DFT results

MgZr2O5 in Cmcm, (110) surface, ending in 2 O over O, from the bulk band edges | HSE06 | surface ionization energy 7.8 eV
PuNi3-type Ir3Nd | r2SCAN | mean Bader basin volume (Nd) 17.5 Å³ | mean Bader basin volume (Ir) 18.4 Å³
Ga2GePo in I-42d | r2SCAN+rVV10 | reflectance (450 nm) 41 % | reflectance (550 nm) 42 % | reflectance (633 nm) 45 % | reflectance (650 nm) 46 %
BiYSr in I4/mmm | r2SCAN+rVV10 | colour CIELAB (L*) 66 | colour CIELAB (a*) -5 | colour CIELAB (b*) -8 | colour CIELAB (C*) 9
LiSrMoF6 in P312 | r2SCAN+U | electron effective mass 0.60 electron masses
InCa2Si2 in P4/mbm | r2SCAN | formation energy -0.5 eV per atom
VInCa2O6 in P21/c | r2SCAN | electrons per atom (filled shells, In 5s) 0.5 | band centre from the valence band top (filled shells, In 5s) -5.23 eV | electrons per atom (filled shells, In 5p) 0.7 | band centre from the valence band top (filled shells, In 5p) -3.22 eV | electrons per atom (filled shells, V 3d) 2.8 | band centre from the valence band top (filled shells, V 3d) -3.33 eV
ZnCuPd2 in Fm-3m | r2SCAN | permittivity at 633 nm (ε1) -9.1 | permittivity at 633 nm (ε2) 19
ZnSbF5 in C2/c | r2SCAN | energy above hull 64 meV/atom | cohesive energy 3.67 eV/atom | density 4.58 g/cm³ | formation energy with spin-orbit coupling -2.457 eV/atom
Ga2Ag9Mg in P4/mmm | r2SCAN | wavelength (dip in reflectance) 410 nm | reflectance (dip in reflectance) 50 %
Al(111) on a LaAlO3(10−14) substrate | r2SCAN+rVV10 (remark: this method failed its lab check) | work of separation 1.18 J/m² | work of adhesion (at most twice the metal's surface energy) 1.18 J/m² | contact angle 82 degrees
PdNiBa2Sb2 in P-6m2 | r2SCAN+rVV10 | log moment slope with log volume 0.82 | hydrostatic bulk modulus 56.0 GPa